Simulation summary

Crystal  Space group  Theory  Sommerfeld coefficient γ [mJ/(mol K²)]
tetragonal Mg2PdSi2  I41/amd, No. 141  PBEsol with the coupling to phonons  4.12
tetragonal CaNRh  P42/mmc, No. 131  PBEsol with the coupling to phonons  5.46
orthorhombic HfTaTc  Cmcm, No. 63  PBEsol with the coupling to phonons  8.31
cubic AlOSc3  Pm-3m, No. 221  PBEsol with the coupling to phonons  9.89
hexagonal Be2HSi3Th3  P-62m, No. 189  PBEsol with the coupling to phonons  11.09
tetragonal CaIn2La5  I4/mmm, No. 139  PBEsol with the coupling to phonons  44.08
tetragonal thorium diantimonide (ThSb2)  P4/nmm, No. 129  PBEsol with the coupling to phonons  3.33
rhombohedral zirconium silicon sulfide (ZrSiS)  R-3m, No. 166  PBEsol with the coupling to phonons  3.54